Calculated properties

CaNiSi (Pnma) by r2SCAN meta-GGA → ρ 4.15 g cm⁻³
KMoO(PO4)Cl (P4/nmm) by r²SCAN+U → ρ 3.05 g cm⁻³, formation energy with respect to competing phases -5 meV/atom
AuCs2SbCl6 (#139) by r2SCAN meta-GGA → ρ 4.22 g cm⁻³, formation energy with respect to competing phases 85 meV/atom, cohesive energy 2.90 eV/atom
InPd2LiO6 (#12) by r2SCAN meta-GGA → ρ 5.80 g cm⁻³, cohesive energy 3.96 eV/atom